Calculated properties

Compound & Space group & System & Theory & Result \\
\hline
double perovskite TaAlSr2O6 & Fm-3m, #225 & +2% strain along [110], no Poisson relaxation & DFT-PBEsol & median energy of optical transitions 8.741 eV; ΔE vs. the undeformed cell 4.550 meV atom⁻¹; longitudinal stress in uniaxial tension (+) or compression (−) 6.371 GPa \\
AgRbSiCl6 & P312, #149 & under an applied pressure of 4 GPa & DFT-PBEsol & median energy of optical transitions 9.210 eV \\